Computed values

r²SCAN gives the Hf-Co-Au compound Hf3Co2Au3 (space group P-62m) an energy above the ground-state hull of 16 meV/atom, an atomisation energy per atom of 5.33 eV atom⁻¹, a density of states at the Fermi level of 0.50 per eV per atom, a bare electronic specific heat coefficient γ of 9.44 mJ/(mol K²), a crystal density of 15.32 g/cm^3 and an E_form (SOC) of -0.505 eV atom⁻¹.